LiMg2Mn3O8 (space group R3m)
functional: PBEsol
cell volume (hexagonal axes): 412.2 Å³
number of atoms in the cell: 42

TlHF2 (space group C2/m)
functional: PBEsol
cell volume: 152.9 Å³
number of formula units Z: 2

InAl3O6 (space group Pm)
functional: r2SCAN
cell volume: 107.6 Å³
number of formula units Z: 1

ordered MgSe0.5S1.5 (space group P21)
functional: r²SCAN+rVV10
volume of the unit cell: 235.8 Å³
number of atoms in the cell: 12
volume per atom: 19.65 Å³

S2SeSn4Te (space group Pm)
functional: rVV10
cell volume V: 231.9 Å³
number of atoms in the cell: 8
volume per atom: 28.98 Å³

As4Si2Sr3 (space group C2/c)
functional: PBEsol
unit-cell volume (Z = 4): 946.6 Å³

PbCd2I6 (space group R3m)
functional: PBE+D3(BJ)
cell volume (hexagonal axes): 1008 Å³
number of formula units Z: 3

CSi2Sn (space group P31m)
functional: PET-MAD-S 1.6 (machine-learned potential)
conventional cell volume (Z = 3): 206.6 Å³
volume per atom: 17.21 Å³